Simulation summary

Compound & Space group & Theory & Interband ε2 averaged over 800–2500 nm \\
\hline
tetragonal FePt2 & I4/mmm & r2SCAN meta-GGA & 36 \\
Pd3Pt2In2 & C2/m & r2SCAN meta-GGA & 33 \\